{"compound": "orthorhombic In₆IrSr", "space_group": "#51", "method": "DFT (r2SCAN)", "ρλ along the worst axis [×10⁻¹⁶ Ω m²]": 34.9}
{"compound": "CaIrGeSi2", "space_group": "I4mm", "method": "DFT (r2SCAN)", "ρλ along the worst axis [×10⁻¹⁶ Ω m²]": 18.7}
{"compound": "rhombohedral AuCuRh₂Mg₄", "space_group": "#166", "method": "DFT (r2SCAN)", "ρλ along the worst axis [×10⁻¹⁶ Ω m²]": 11.3}
{"compound": "monoclinic AlIrY₂", "space_group": "#11", "method": "DFT (r2SCAN)", "ρλ along the worst axis [×10⁻¹⁶ Ω m²]": 28.8}
{"compound": "Y3Sc2In3", "space_group": "Immm", "method": "DFT (r2SCAN)", "ρλ along the worst axis [×10⁻¹⁶ Ω m²]": 41.0}
{"compound": "tetragonal Ga₂Ni₄Ba", "space_group": "#136", "method": "DFT (r2SCAN)", "ρλ along the worst axis [×10⁻¹⁶ Ω m²]": 28.7, "current spin polarization [%]": 40}
{"compound": "tetragonal Pt₃CoY₂Si₄", "space_group": "#115", "method": "DFT (r2SCAN)", "ρλ along the worst axis [×10⁻¹⁶ Ω m²]": 28.9}
{"compound": "monoclinic Ga₃Ta₂", "space_group": "#12", "method": "DFT (r2SCAN)", "ρλ along the worst axis [×10⁻¹⁶ Ω m²]": 22.3}
{"compound": "Ca5Ag6In", "space_group": "Immm", "method": "DFT (r2SCAN)", "ρλ along the worst axis [×10⁻¹⁶ Ω m²]": 22.1}
{"compound": "hexagonal Al₂Pt₃Y", "space_group": "#194", "method": "DFT (r2SCAN)", "ρλ along the worst axis [×10⁻¹⁶ Ω m²]": 19.3}
{"compound": "tetragonal Sn₄AuCo", "space_group": "#123", "method": "DFT (r2SCAN)", "ρλ along the worst axis [×10⁻¹⁶ Ω m²]": 16.5, "current spin polarization [%]": 46}
{"compound": "orthorhombic InPt₃Mg₂Ca₃", "space_group": "#38", "method": "DFT (r2SCAN)", "ρλ along the worst axis [×10⁻¹⁶ Ω m²]": 20.6}
{"compound": "orthorhombic Sn₃Mg₂", "space_group": "#74", "method": "DFT (r2SCAN)", "ρλ along the worst axis [×10⁻¹⁶ Ω m²]": 12.1}
{"compound": "monoclinic Ga₅Fe₂Sc₄", "space_group": "#10", "method": "DFT (r2SCAN)", "ρλ along the worst axis [×10⁻¹⁶ Ω m²]": 29.7}
{"compound": "rhombohedral Au₂AgPtCa₄", "space_group": "#166", "method": "DFT (r2SCAN)", "ρλ along the worst axis [×10⁻¹⁶ Ω m²]": 11.9}
{"compound": "FePd6Bi", "space_group": "P4/mmm", "method": "DFT (r2SCAN)", "ρλ along the worst axis [×10⁻¹⁶ Ω m²]": 42.4}